r2SCAN+U predicts that InGaV2O6 [C2/m] has a unit cell volume of 913.6 Å³ and a number of formula units Z of 8.
DFT (PBEsol) predicts that trigonal InGa4AlP6 [P3m1, no. 156] has a unit cell volume (12 atoms) of 252.0 Å³ and a volume per atom of 21.00 Å³.
r2SCAN+rVV10 gives ZnTlSb [Pnma] a unit cell volume (Z = 4) of 303.7 Å³ and a volume per atom of 25.31 Å³.
HSE06+D3(BJ) predicts that rhombohedral MgVI4 [R-3m, no. 166] has a unit cell volume (hexagonal axes) of 563.7 Å³ and a number of atoms in the cell of 18.
SevenNet-0 (machine-learned potential) gives Ac2SeH4 [R-3m] a unit cell volume (hexagonal axes) of 373.4 Å³, a number of atoms in the cell of 21 and a volume per atom of 17.78 Å³.
DFT (r2SCAN) predicts that tetragonal Pb2TiSnO6 [P4mm, no. 99] has a unit cell volume (Z = 1) of 131.0 Å³ and a volume per atom of 13.10 Å³.
DFT (r2SCAN) gives Sr4ZnCuO6 [C2/m] a unit cell volume (Z = 2) of 352.9 Å³.
r2SCANh predicts that monoclinic HfW2O8 [P2, no. 3] has a volume of the conventional unit cell of 140.4 Å³, a number of formula units Z of 1 and a volume per atom of 12.76 Å³.
MACE-MPA-0 (machine-learned potential) gives trigonal MgLaCu2Ga2 [P-3m1, no. 164] a unit-cell volume (6 atoms) of 116.1 Å³ and a volume per atom of 19.35 Å³.
PBE+U predicts that orthorhombic KNiInF6 [Imma, no. 74] has a volume of the unit cell (Z = 4) of 625.0 Å³ and a volume per atom of 17.36 Å³.
SCAN predicts that rhombohedral Na2BiNbO6 [R3, no. 146] has a volume of the unit cell (hexagonal axes) of 403.2 Å³ and a number of formula units Z of 3.
SevenNet-l3i5 (machine-learned potential) predicts that tetragonal AgCu2SbTe4 [I-42m, no. 121] has a unit cell volume (Z = 2) of 487.0 Å³.
MACE-MPA-0 (machine-learned potential) predicts that anti-ThCr2Si2-type La2BiO2 has a cell volume V of 235.6 Å³ and a number of atoms in the cell of 10.
DFT (r2SCAN) gives orthorhombic Cr5Rh6Ir [Immm, no. 71] a unit cell volume (Z = 2) of 326.4 Å³.
hybrid DFT (HSE06) gives tetragonal WPtNi [I4mm, no. 107] a volume of the conventional unit cell of 81.90 Å³ and a number of formula units Z of 2.
PET-MAD-S 1.6 (machine-learned potential) gives TaNb2Ru9 [P4/mmm] a volume of the unit cell of 174.6 Å³, a number of atoms in the cell of 12 and a volume per atom of 14.55 Å³.
r2SCAN+SOC predicts that tetragonal Lu2AsBi [P4/nmm, no. 129] has a cell volume of 240.2 Å³ and a number of formula units Z of 2.
PET-OMAD-S (machine-learned potential) predicts that tetragonal ZrTi [P4/mmm, no. 123] has a unit cell volume of 38.63 Å³ and a number of formula units Z of 1.
DFT-LDA predicts that cubic Li3Mg [Fm-3m, no. 225] has a conventional cell volume of 302.2 Å³ and a number of formula units Z of 4.
MACE-MPA-0 (machine-learned potential) gives SnO2 [Pbca] a unit cell volume (Z = 8) of 313.9 Å³.
rev-vdW-DF2 predicts that monoclinic Mg4AlGa3Te4Se6 [Cm, no. 8] has a volume of the unit cell of 932.9 Å³ and a number of atoms in the cell of 36.
PET-MAD-S 1.6 (machine-learned potential) predicts that cubic BaTiO3 has a volume of the conventional unit cell of 63.71 Å³ and a number of atoms in the cell of 5.
r2SCAN+U predicts that Ca2WMoO6 [C2/m] has a volume of the unit cell (20 atoms) of 245.6 Å³.
DFT (PBEsol) predicts that A15 V3Pd [Pm-3n, no. 223] has a unit cell volume of 107.2 Å³ and a number of formula units Z of 2.
MACE-MPA-0 (machine-learned potential) gives monoclinic Li2CuVS3Se [Cm, no. 8] a conventional cell volume of 405.8 Å³ and a number of formula units Z of 2.
r2SCAN+rVV10 predicts that monoclinic CaCd5Cl12 [C2/m, no. 12] has a cell volume V (Z = 2) of 903.2 Å³.
B3LYP gives orthorhombic Sm4GaSbS9 [Aea2, no. 41] a conventional cell volume (120 atoms) of 2923 Å³.
r2SCAN+D3(BJ) predicts that K2GeF6 [Fm-3m] has a unit cell volume of 528.7 Å³ and a number of formula units Z of 4.
DFT (r2SCAN) gives orthorhombic LiRh4In3Ga2 [Cmmm, no. 65] a volume of the conventional unit cell (20 atoms) of 308.0 Å³.
SevenNet-l3i5 (machine-learned potential) gives wurtzite AlAs [P63mc] a unit cell volume (4 atoms) of 94.18 Å³ and a volume per atom of 23.55 Å³.
DFT (r2SCAN) gives monoclinic Pd6AuZn [C2/m, no. 12] a unit cell volume (16 atoms) of 240.6 Å³.
DFT (r2SCAN) predicts that Al3In2N2Sb3 [Cm] has a unit cell volume of 451.0 Å³ and a number of atoms in the cell of 20.